- BaZrPbO₅ (barium zirconium lead oxide) (C2/c), -0.5% (100) biaxial strain: HSE06 longest Pb bond length in the first coordination shell 2.042 angstrom, relative change in the (100) interplanar spacing 0.180 %